DFT results

r²SCAN gives amorphous cobalt-nickel-tantalum (61 at.% Co, 29 at.% Ni and 10 at.% Ta) (remark: a learned potential made the glass; some cells are partly ordered) a vibrational entropy at 300 K of 3.74 k_B per atom and a zero-point energy of 34.9 meV/atom.

r²SCAN predicts that amorphous Co62B17Fe14Ni7 (remark: a learned potential made the glass) has a vibrational entropy at 300 K of 3.15 k_B per atom and a zero-point energy of 45.8 meV/atom.

r²SCAN+rVV10 predicts that melt-quenched amorphous silicon-carbon-oxygen-hydrogen (9 at.% Si, 60 at.% C, 8 at.% O and 23 at.% H, ρ = 2.259 g/cm³) (remark: a learned potential made the glass) has a vibrational entropy at 300 K of 0.814 k_B per atom and a zero-point energy of 185 meV/atom.

r²SCAN+rVV10 gives melt-quenched amorphous Zn25.5In12.8W4.3O57.4 (remark: a learned potential made the glass) a vibrational entropy at 300 K of 2.78 k_B per atom and a zero-point energy of 60.7 meV/atom.

r²SCAN+rVV10 gives melt-quenched amorphous germanium-selenium (26 at.% Ge and 74 at.% Se) (remark: a learned potential made the glass) a vibrational entropy at 300 K of 4.87 k_B per atom and a zero-point energy of 28.2 meV/atom.

r²SCAN+rVV10 gives amorphous Ge49Se40Te11 (remark: a learned potential made the glass) a vibrational entropy at 300 K of 4.98 k_B per atom and a zero-point energy of 25.1 meV/atom.

r²SCAN+rVV10 predicts that amorphous Sb24Te39Se37 (remark: a learned potential made the glass) has a vibrational entropy at 300 K of 5.80 k_B per atom and a zero-point energy of 19.2 meV/atom.

r²SCAN predicts that amorphous molybdenum-tantalum-cobalt-boron (55 at.% Mo, 17 at.% Ta, 11 at.% Co and 17 at.% B) (remark: a learned potential made the glass) has a vibrational entropy at 300 K of 3.54 k_B per atom and a zero-point energy of 41.5 meV/atom.

r²SCAN+rVV10 gives melt-quenched amorphous Hf33.6Sc3.3O44.8N18.3 (remark: a learned potential made the glass) a vibrational entropy at 300 K of 2.45 k_B per atom and a zero-point energy of 67.7 meV/atom.

r²SCAN+rVV10 predicts that melt-quenched amorphous Si18.4Al6.4B6.4Ca6.4O62.4 (remark: a learned potential made the glass) has a vibrational entropy at 300 K of 1.82 k_B per atom and a zero-point energy of 100 meV/atom.

r²SCAN+rVV10 predicts that melt-quenched amorphous Zr11.8Hf8.6Nb7.6Al4.9O67.1 (remark: a learned potential made the glass) has a vibrational entropy at 300 K of 2.20 k_B per atom and a zero-point energy of 72.3 meV/atom.

r²SCAN+rVV10 gives melt-quenched amorphous Si19.3B13.3Sr4.4O63 (remark: a learned potential made the glass) a vibrational entropy at 300 K of 1.82 k_B per atom and a zero-point energy of 108 meV/atom.

r²SCAN+rVV10 predicts that melt-quenched amorphous In14.5Sn14.5Ga8.2O62.9 (remark: a learned potential made the glass) has a vibrational entropy at 300 K of 2.48 k_B per atom and a zero-point energy of 66.2 meV/atom.

r²SCAN+rVV10 gives amorphous In67Sn18Zn9Al6 oxide (remark: a learned potential made the glass) a vibrational entropy at 300 K of 2.57 k_B per atom and a zero-point energy of 63.2 meV/atom.

r²SCAN+rVV10 gives melt-quenched amorphous Si:H (72 at.% Si and 28 at.% H, ρ = 2.260 g/cm³) (remark: a learned potential made the glass) a vibrational entropy at 300 K of 1.98 k_B per atom and a zero-point energy of 102 meV/atom.

r²SCAN+rVV10 predicts that melt-quenched amorphous Sn25.7Zn11.5O62.8 (remark: a learned potential made the glass) has a vibrational entropy at 300 K of 2.48 k_B per atom and a zero-point energy of 66.2 meV/atom.

r²SCAN+rVV10 gives melt-quenched amorphous Si17.5Al11.7B7.3O63.5 (remark: a learned potential made the glass) a vibrational entropy at 300 K of 1.67 k_B per atom and a zero-point energy of 105 meV/atom.

r²SCAN predicts that amorphous zirconium-yttrium-copper-titanium (29 at.% Zr, 27 at.% Y, 22 at.% Cu and 22 at.% Ti) (remark: a learned potential made the glass) has a vibrational entropy at 300 K of 4.69 k_B per atom and a zero-point energy of 25.2 meV/atom.

r²SCAN+rVV10 predicts that amorphous Ge29Te71 (remark: a learned potential made the glass) has a vibrational entropy at 300 K of 5.74 k_B per atom and a zero-point energy of 20.0 meV/atom.

r²SCAN+rVV10 gives amorphous Sb34Se37S29 (remark: a learned potential made the glass) a vibrational entropy at 300 K of 4.92 k_B per atom and a zero-point energy of 26.9 meV/atom.

r²SCAN gives amorphous iron-nickel-boron (60 at.% Fe, 12 at.% Ni and 28 at.% B) (remark: a learned potential made the glass) a vibrational entropy at 300 K of 2.79 k_B per atom and a zero-point energy of 53.8 meV/atom.

r²SCAN predicts that amorphous Ta68B32 (remark: a learned potential made the glass) has a vibrational entropy at 300 K of 3.49 k_B per atom and a zero-point energy of 48.8 meV/atom.

r²SCAN+rVV10 predicts that melt-quenched amorphous Sn24.2W4.8In3.2O67.7 (remark: a learned potential made the glass) has a vibrational entropy at 300 K of 2.38 k_B per atom and a zero-point energy of 69.9 meV/atom.

r²SCAN+rVV10 predicts that amorphous As50P9Sb9S32 (remark: a learned potential made the glass) has a vibrational entropy at 300 K of 4.25 k_B per atom and a zero-point energy of 34.5 meV/atom.